[PBEsol] CsCl-type caesium bromide (space group Pm-3m): elastic constant C33 = 31.2 GPa, elastic constant C44 = 8.4 GPa, elastic constant C66 = 8.4 GPa [experiment: C44 = 7.5 GPa (single crystal, 293 K, ultrasonic)]
[PET-OMAD-S (machine-learned potential)] SrZrSb2 (space group R-3m) (remark: without LO-TO splitting): highest zone-center phonon frequency = 180 cm⁻¹
[r2SCAN+rVV10] AgCuGa2Te2Se2 (space group C2): mean Bader charge (Ag) = 0.22 e, mean Bader charge (Cu) = 0.34 e, mean Bader charge (Ga) = 0.88 e, mean Bader charge (Te) = -0.43 e, mean Bader charge (Se) = -0.73 e
[r2SCAN+rVV10] TbH2Br (space group R-3m): shear modulus = 25.4 GPa, Young's modulus = 62.9 GPa, Poisson ratio = 0.24, density = 6.37 g/cm³, hydrostatic bulk modulus = 33.5 GPa, universal anisotropy index = 4.5
[r2SCAN+rVV10 shifted to the HSE06 gap] C10H18I2O4Sn (space group C2/c): onset of direct absorption at 1 per μm = 4.74 eV, calculated onset above band gap = 0.01 eV, onset of direct absorption at 10 per μm = 5.06 eV, direct absorption at 589 nm = 0.00 per μm, efficiency of an ideal solar cell 0.5 μm thick by direct absorption = 0.0 %
[r2SCAN+SOC] hafnium(IV) sulfide (space group P21/m), electrons in the conduction band: highest power factor over relaxation time (with a coefficient of at least 100 microvolt per K, 300 K) = 4.6 ×10¹⁰ W/(m K² s), highest power factor over relaxation time (with a coefficient of at least 100 microvolt per K, 600 K) = 26 ×10¹⁰ W/(m K² s)
[r2SCAN] Cd2ZnS3(132) slab (space group Imm2), S termination above Cd2ZnS: mean surface energy = 0.48 J/m², mean tensile surface stress averaged over directions = 0.1 N/m
[r2SCAN+U and HSE06] SrMg2VF8 (space group Cmmm): static dielectric constant = 7.1
[r2SCAN+rVV10 shifted to the HSE06 gap] Tl4TeSe (space group P21/m): refractive index at 589 nm (perpendicular to the bc plane) = 4.32, refractive index at 589 nm (along b) = 4.92, refractive index at 589 nm (along c) = 5.08
[r2SCAN] Cd3Pt4Hg (space group I4/mmm), in the Cd3Pt4Zn lattice: lowest optical phonon at the zone centre (negative if imaginary) = 78.66 cm⁻¹
[r2SCAN+rVV10] Fm-3m K2SiF6(111) covered by P-3m1 Sb2Te(0001) (remark: this method failed a lab check: work of separation): work of separation = 0.18 J/m²
[r2SCAN with independent particles and HSE06's gap] cadmium orthosilicate (space group R-3), gap: HSE06, wavelength: 589, thickness: 500: spread of the onset of absorption between polarisations = 0.01 eV, absorption coefficient at 589 nm = 0.00 per μm, limiting solar efficiency of a film 500 nm thick = 0.2 %, electronic permittivity by independent particles = 3.12, Abbe number = 33.3
[r2SCAN] strontium gallate (space group C2): calculated band gap = 3.56 eV [experiment: SrGa2O4 (phase not stated): optical gap = 4.7 eV (optical absorption)]
[r2SCAN] Hf2PtAs (space group P21/m): calculated band gap with spin-orbit coupling = 0.00 eV
[HSE06] Rb3NaTe2 (space group Ibam): calculated band gap = 2.53 eV
[HSE06] GeSi4C (space group Imm2): formation energy = 0.32 eV per atom
[PET-OMat-S (machine-learned potential)] MoVSi (space group Pnma): volume = 13.9 Å³ per atom
[r2SCAN] TiCoAl (space group P63/mmc): resistivity times mean free path along worst axis = 93.4 ×10⁻¹⁶ Ω m²
[r2SCAN+rVV10 with HSE06 band edges] K4BeP2 (space group R-3m), P-site vacancy (VP), under the most favorable growth conditions for the defect (remark: further charges may be stable): formation energy with Fermi level in mid gap = 1.08 eV
[r2SCAN] Pd3Be (space group Cmcm), (021) surface, ending in Pd over Pd and Be: work function = 4.86 eV
[r2SCAN] Sc4Mg (space group I4/mmm): log moment slope with log volume = 0.01, hydrostatic bulk modulus = 53.1 GPa
[r2SCAN+rVV10 with HSE06 band edges] AuPS4 (space group P-1), Se substitutional on S (SeS), Wyckoff position 2i (0.33, 0.97, 0.83), at the chemical potential limit that most favours the defect: formation energy with Fermi level in mid gap = 0.05 eV
[r2SCAN+rVV10] C8H12FeKN8 (space group C2/c): magnetisation = 0.035 T
[HSE06] Ag4HgSi2S7 (space group Cc): calculated least direct gap = 2.32 eV, calculated band gap with spin-orbit coupling = 2.03 eV, calculated least direct gap with spin-orbit coupling = 2.32 eV